{"formula": "CrMn3O8", "sg": "C2/m, No. 12", "xc": "PET-OMat-S (machine-learned potential)", "conventional cell volume [Å³]": 234.2, "number of formula units Z": 2, "volume per atom [Å³]": 9.757}
{"formula": "Li2Mg4S5", "sg": "P-3m1, No. 164", "xc": "DFT (r2SCAN)", "volume of the conventional unit cell (11 atoms) [Å³]": 185.5}
{"formula": "CsTlIn2Cl4", "sg": "P2/m", "xc": "DFT-PBEsol", "cell volume V (Z = 1) [Å³]": 268.3}
{"formula": "Sr2Pd6In", "sg": "C2/m, No. 12", "xc": "DFT (r2SCAN)", "unit cell volume (18 atoms) [Å³]": 363.6, "volume per atom [Å³]": 20.20}
{"formula": "GdMgPd", "sg": "P-62m, No. 189", "xc": "DFT-PBE", "volume of the unit cell (Z = 3) [Å³]": 201.5, "volume per atom [Å³]": 22.39}
{"formula": "CsMn2P2", "sg": "I4/mmm, No. 139", "xc": "PET-OMat-S (machine-learned potential)", "volume of the conventional unit cell [Å³]": 217.0, "number of formula units Z": 2}
{"formula": "hcp iridium", "xc": "SevenNet-l3i5 (machine-learned potential)", "unit cell volume [Å³]": 29.10, "number of atoms in the cell": 2, "volume per atom [Å³]": 14.55}
{"formula": "Ca2MgAsN", "sg": "P4/mmm", "xc": "DFT-PBEsol", "unit-cell volume (Z = 1) [Å³]": 94.05, "volume per atom [Å³]": 18.81}
{"formula": "VW", "sg": "R-3m, No. 166", "xc": "MACE-MPA-0 (machine-learned potential)", "cell volume V (hexagonal axes, Z = 12) [Å³]": 357.4}
{"formula": "Ni3Ga2Ge", "sg": "P-3m1, No. 164", "xc": "DFT-PBEsol", "unit-cell volume [Å³]": 72.15, "number of atoms in the cell": 6}
{"formula": "Cs2MoI4Cl2", "sg": "P-1, No. 2", "xc": "r2SCAN+U+rVV10", "cell volume (9 atoms) [Å³]": 340.5}
{"formula": "SnAt2", "sg": "R-3m, No. 166", "xc": "rVV10", "unit cell volume (hexagonal axes, 18 atoms) [Å³]": 788.8}
{"formula": "V4GaAl", "sg": "P4/mmm, No. 123", "xc": "DFT (r2SCAN)", "volume of the unit cell [Å³]": 84.24, "number of formula units Z": 1}
{"formula": "Ca2PtIrO6", "sg": "C2/m, No. 12", "xc": "DFT (r2SCAN)", "unit cell volume (Z = 2) [Å³]": 227.4}
{"formula": "Ag2MnSO6", "sg": "R3, No. 146", "xc": "SevenNet-0+D3(BJ) (machine-learned potential)", "unit cell volume (hexagonal axes, 30 atoms) [Å³]": 342.9}
{"formula": "ZnCo2HfO6", "sg": "Pna21", "xc": "r2SCAN+U", "conventional cell volume (Z = 4) [Å³]": 409.6, "volume per atom [Å³]": 10.24}